yttrium silver oxide (Y2AgO2) (Fmmm, No. 69) | PBEsol | volume of the unit cell: 354.0 Å³ | number of formula units Z: 4 | volume per atom: 17.70 Å³
AgPbAlTe3 (Cm) | PBEsol | volume of the unit cell: 398.8 Å³ | number of formula units Z: 2 | volume per atom: 33.23 Å³
calcium strontium titanium oxide (CaSrTi2O6) (P4/mmm, No. 123) | SevenNet-l3i5 (machine-learned potential) | volume of the unit cell: 120.0 Å³ | number of formula units Z: 1
gray tin (Sn) | r2SCAN+rVV10 | volume of the unit cell (8 atoms): 278.8 Å³ | volume per atom: 34.85 Å³
intermetallic NbRu2Al (P4/mmm, No. 123) | PBE | volume of the unit cell: 58.99 Å³ | number of atoms in the cell: 4
lithium strontium niobium sulfide (Li2SrNb2S7) (I4/mmm, No. 139) | MACE-MPA-0 (machine-learned potential) | volume of the unit cell: 490.5 Å³ | number of atoms in the cell: 24
CaPdBi (Pnma) | r2SCAN+rVV10 | volume of the unit cell: 285.2 Å³ | number of formula units Z: 4
indium gallium scandium nitride (InGa5Sc2N8) (P-42m, No. 111) | r2SCAN+rVV10 | volume of the unit cell: 200.2 Å³ | number of formula units Z: 1 | volume per atom: 12.51 Å³
magnesium tin selenide (Mg2SnSe3) (P-3m1, No. 164) | LDA | volume of the unit cell: 131.4 Å³ | number of atoms in the cell: 6
MgZn3SSe3 (P3m1, No. 156) | r2SCAN | volume of the unit cell: 182.2 Å³ | number of formula units Z: 1
4H-SiC | PET-OMAD-S (machine-learned potential) | volume of the unit cell (8 atoms): 82.81 Å³ | volume per atom: 10.35 Å³
InAl2SbAs2 (P3m1, No. 156) | LDA | volume of the unit cell (Z = 1): 155.4 Å³ | volume per atom: 25.90 Å³
intermetallic Mo6RuGa (Pm-3, No. 200) | r2SCAN | volume of the unit cell: 121.5 Å³ | number of atoms in the cell: 8 | volume per atom: 15.19 Å³
scandium copper manganese sulfide (ScCuMn2S4) (P4/mmm, No. 123) | PET-OMat-S (machine-learned potential) | volume of the unit cell (8 atoms): 128.2 Å³
In2GaPAs2 (Imm2) | PET-OMat-S (machine-learned potential) | volume of the unit cell (12 atoms): 317.8 Å³
Eu6ClF13 (P3, No. 143) | r2SCAN | volume of the unit cell (Z = 1): 327.4 Å³
intermetallic TaNbW2 (Pmmm, No. 47) | r2SCAN | volume of the unit cell: 67.26 Å³ | number of atoms in the cell: 4
Na2Li2ZnTeO6 (Fddd) | HSE06 | volume of the unit cell: 1062 Å³ | number of formula units Z: 8 | volume per atom: 11.06 Å³
potassium silver copper phosphide (KAg2Cu3P2) (R-3m, No. 166) | HSE06 | volume of the unit cell (hexagonal axes, 24 atoms): 471.0 Å³
intermetallic TaW2Nb2 (I4/mmm, No. 139) | MACE-MPA-0 (machine-learned potential) | volume of the unit cell (Z = 2): 173.2 Å³
BiSbTe3 (C2/m, No. 12) | PBE+D3(BJ) | volume of the unit cell: 635.9 Å³ | number of formula units Z: 4
actinium rhodium silicide (AcRh2Si2) (P21/c, No. 14) | r2SCAN | volume of the unit cell (Z = 4): 396.6 Å³
SnSiS3 (P21/m, No. 11) | rev-vdW-DF2 | volume of the unit cell (Z = 2): 233.9 Å³
GeZr2SiO8 (Cmm2, No. 35) | PBE+U | volume of the unit cell: 261.7 Å³ | number of atoms in the cell: 24